DFT results

crystal & space group & case & functional & moment within spheres of topmost atoms (Fe) [μB] \\
\hline
(110)-oriented Ba$_{6}$Fe$_{8}$S$_{15}$ surface & I4/m & a half-occupied layer of Ba$_{2}$S termination above S & r²SCAN & 3.32 \\